Calculated properties

Task: estimate the r2SCAN+rVV10 result for RbNiUTe3 (P21/m).
Answer: cohesive energy 4.06 eV per atom, density 6.34 g/cm^3 and formation energy with SOC -0.846 eV per atom